TiMoAl2 (I4/mmm) | PET-OMat-S (machine-learned potential) (remark: without LO-TO splitting) | ω_max(Γ): 327 cm-1
LuZrCo2Si6 (Amm2) | r²SCAN | mass per unit volume: 6.04 g/cm^3 | signed distance to the hull of all other phases (positive above): 9 meV/atom | cohesive energy: 5.35 eV/atom | DOS at the Fermi level: 0.34 per eV per atom